MgGeP (space group P-3m1) | r2SCAN | quadrupole coupling size (Ge) 4.05 MHz | highest NQR line (Ge) 0.674 MHz | field gradient Vzz (P) 8.83 ×10²¹ V/m² | field gradient's asymmetry (P) 0.00
KSrHgP (space group F-43m) | PBEsol (remark: doubtful) | static permittivity 43.8
MgCoPdO3 (space group P2/m) | r2SCAN+U | energy of formation -1.65 eV per atom
La2CoInO6 (space group P21/c), at 600 K | r2SCAN+U | frequency below which heat is carried in 100 nm grains (50%) 65 cm-1 | frequency below which heat is carried in 100 nm grains (90%) 258 cm-1